| compound | space group | functional | surface energy [J/m²] |
|---|---|---|---|
| rhombohedral Ta4CN3 (01-18) surface | R3m, rhombohedral | r2SCAN | 2.45 |